DFT results

At the r2SCAN level, the dilute limit of As doping in iron monosilicide (FeSi) (space group Pnma) shows a heat of solution of As of -0.01 eV, a heat of solution of As at saturation of 0.10 eV, a change of volume by one atom of As of 2.2 Å³ and an excess of the heat at saturation over that from the element of 0.11 eV.